{"compound": "LaBO3 (lanthanum orthoborate)", "space_group": "Cmcm", "method": "Slack's formula on r2SCAN's elastic constants", "Slack-model lattice thermal conductivity κ_L at 300 K [W/mK]": 1.4}